CrMnFe [I4mm, no. 107] by DFT-r2SCAN => interband contribution to ε$_{2}$ at 3 eV 21, interband contribution to ε$_{2}$ at 5 eV 9.8
melt-quenched amorphous (Y$_{2}$O$_{3}$)$_{0.418}$(SiO$_{2}$)$_{0.582}$ by r2SCAN+rVV10 (remark: a learned potential made the glass; this method failed its lab check; its conductivities tend to be low) => Allen-Feldman thermal conductivity at 600 K 0.883 W/(m·K)